DFT results

tetragonal CaGe2IrRh [I-4m2, No. 119]
functional: DFT (r2SCAN)
field gradient Vzz (Ge): 4.21 ×10²¹ V/m²
field gradient's asymmetry (Ge): 0.47
quadrupole coupling size (Ge): 19.9 MHz
highest NQR line (Ge): 3.26 MHz

C9H6N6 [P-1]
functional: r²SCAN+rVV10
formation energy: 0.08 eV/atom

LiTlNd2Mo4O16 [C2/c], Pb on Tl's site
functional: r²SCAN with HSE06 band edges
remark: further charges may be stable; Its formation energy is below zero at every Fermi level, so either the crystal takes up this defect in bulk, or a competing phase that would limit it isn't listed; 4f levels left out
transition level above valence band (+1/0): 2.59 eV
transition level below conduction band (+1/0): 1.22 eV

YScTe3 [P21/m]
functional: r²SCAN+rVV10
electrons per atom (filled shells, Y 4d): 1.9
electrons per atom (filled shells, Sc 3d): 1.7
electrons per atom (filled shells, Te 5s): 1.8
band centre from the valence band top (filled shells, Te 5s): -10.68 eV
electrons per atom (filled shells, Te 5p): 4.6
band centre from the valence band top (filled shells, Te 5p): -2.24 eV

trigonal Mo2S3Se [P3m1, No. 156]
functional: r²SCAN+rVV10 and r²SCAN
strongest Raman line: 296 cm-1
strongest Raman line percent of area: 34
strongest Raman line efficiency: 1800 ×10⁻⁹ per cm per sr
total Raman efficiency: 5200 ×10⁻⁹ per cm per sr
mean electronic permittivity: 12.11

rhombohedral B2Ir5La2 [R-3m, No. 166]
functional: DFT (r2SCAN)
electrons per atom (filled shells, B 2p): 2.5
band centre from the Fermi level (filled shells, B 2p): -4.87 eV

hexagonal NaPSr [P-62m, No. 189]
functional: r²SCAN and r²SCAN+rVV10
refractive indices for light polarised (across c): 2.593
refractive indices for light polarised (along c): 2.582

Ccce AuSn4(001) on P-3m1 Ge2Sb2Te5(0001)
functional: r²SCAN+rVV10
remark: this method failed a lab check: work of separation
work of separation: 0.396 J/m²

tetragonal Ba2Bi3Pt4Sn [P-4m2, No. 115]
functional: r²SCAN+rVV10
width of hyperbolic range: 0.00 eV
mean interband ε2 from 800 to 2500 nm: 27

CrB-type GeY, dilute Ta solute
functional: DFT (r2SCAN)
remark: it replaces Y
heat of solution at saturation: 1.33 eV
change of volume: -15.9 Å³ per solute atom

cubic F6InTl3 [Fm-3m, No. 225]
functional: r²SCAN+SOC
valence spin splitting: 0.00 meV
valence spin splitting coefficient α: 0.00 eV Å
conduction spin splitting: 0.00 meV
conduction spin splitting coefficient α: 0.00 eV Å

cubic GeP4Sr4 [P-43n, No. 218]
functional: r²SCAN+rVV10
energy above hull: 0.0 meV/atom
cohesive energy: 4.06 eV/atom
density: 3.74 g/cm³

monoclinic CoCu2La8 [C2/m, No. 12]
functional: DFT (r2SCAN)
nearest neighbours (La–Co): 2.66 Å
nearest neighbours (La–Cu): 2.92 Å

monoclinic La6Se5Zn [C2/m, No. 12]
functional: r²SCAN+rVV10
permittivity at 633 nm (ε1): -1.7
permittivity at 633 nm (ε2): 5.0

trigonal MgS3Zn2 [P31m, No. 157], neutral S antisite on the Zn site (site 2 of 2), 36-atom supercell
functional: TASK
computed widest gap near the Fermi level: 1.968 eV
computed gap between filled and empty levels: 1.968 eV

hexagonal GeSi [P-6m2, No. 187]
functional: DFT (r2SCAN)
formation energy: 0.03 eV/atom

Pt8NiPd [P4/m], +1.6% biaxial strain in the (001) plane
functional: DFT (PBEsol)
lowest optical phonon at the zone centre (negative if imaginary): 75.84 cm⁻¹

monoclinic AlGaTe3 [Cc, No. 9]
functional: DFT (PBEsol)
formation energy: -0.31 eV/atom

CoRh2GeO6 [R3]
functional: r²SCAN+U
electron mass (in the ab plane): 1.3 m_e
electron mass (along c): 2.5 m_e

Sr3Re2O9 [R-3m]
functional: DFT (r2SCAN)
unscreened plasma energy of free electrons: 2.41 eV
least unscreened plasma energy over polarisations: 0.84 eV
lowest plasmon: 1.73 eV
width of clear window above plasmon: 1.73 eV
sunlight absorbed by an opaque piece: 62 %
daylight through a 10 nm film: 98 %

β-silicon nitride, O–C complex (O(i)–C(N))
functional: hybrid DFT (HSE06)
transition level above valence band (+2/+1): 0.60 eV
transition level below conduction band (+2/+1): 5.17 eV
transition level above valence band (+1/0): 1.29 eV
transition level below conduction band (+1/0): 4.49 eV
transition level above valence band (0/-1): 1.43 eV
transition level below conduction band (0/-1): 4.35 eV

cubic rubidium fluoride (100)/cubic rubidium hydride (100) interface
functional: r²SCAN+rVV10
work of separation: 0.165 J/m²
shortest distance across: 2.96 Å
interface dipole: -0.205 eV

orthorhombic Ca2GaO4Rb [Cmcm, No. 63]
functional: DFT (r2SCAN)
energy above hull: 53 meV/atom
cohesive energy: 4.95 eV/atom
density: 4.10 g/cm³

tetragonal barium magnesium disilicate [P-421m, No. 113]
functional: DFT (r2SCAN)
remark: signs depend on the cell's orientation
second-harmonic coefficient (d14): -0.16 pm/V